Simulation summary

K3Lu(O2)3 (P-62m) / HSE / net magnetisation per formula unit 0.00 Bohr magnetons
LiAgMgGaAlS5 (P21) / HSE / total magnetic moment 0.00 μB per formula unit
Mg3Co9Si16O39CNF9 (No. 1) / r2SCAN+U+rVV10 (remark: the magnetic order is undecided) / net magnetic moment 27.00 μB per formula unit
NbIr (P4/mmm) / r²SCAN / magnetic moment 0.00 μB/formula unit
AsTeSe2 (P1) / r²SCAN / total spin moment 0.00 μB/formula unit
Tm2CaO4 (No. 227) / HSE (remark: 4f moments left out) / net moment 0.00 μB/formula unit
Mg2MnNi (P63cm) / GGA-PBE (remark: another spin order may be lower) / magnetic moment 3.80 μB per formula unit
ZnCoIrTa (No. 216) / BLYP (remark: other calculations of this phase find no net moment) / total spin moment per formula unit 0.91 μB
Cs2SbH (Cmcm) / r2SCAN+rVV10 / magnetic moment per formula unit 0.00 μB
SnRhZr (No. 189) / r²SCAN / net magnetisation per formula unit 0.00 Bohr magnetons
GdCuMnGe2 (I-4m2) / r2SCAN+SOC (remark: another spin order may be lower) / total magnetic moment 10.78 μB per formula unit
Fe2WCSn (No. 123) / BLYP (remark: another spin order may be lower) / magnetic moment per formula unit 3.57 μB
potassium dithionate (K2S2O6) (No. 150) / r²SCAN / net magnetic moment 0.00 μB/formula unit
CaNb2N4 (P2/c) / r2SCAN+rVV10 / magnetic moment per formula unit 0.00 μB
Cu3Sr2O5 (No. 71) / r²SCAN / total magnetic moment 0.00 μB/formula unit
NH4Ga3F9 (No. 186) / r²SCAN / magnetic moment 0.00 μB per formula unit